Simulation summary

Q: What does G₀W₀@r2SCAN (with r2SCAN's spin-orbit coupling added) give for 1T-HfSe2 [P-3m1]?
A: The computed lowest direct energy gap at the G0W0 level including spin–orbit interaction is 2.28 eV and the computed E$_g$,dir − E$_g$ (G0W0+SOC) is 0.95 eV.